Calculated properties

Compound	Space group	System	Functional	Adsorption energy of CO by HSE06+D4 [eV]
Li2IrO3	No. 12	(331) face, slab: large	the study of adsorption in HSE06+D4 (starting from r2SCAN's structures)	-2.49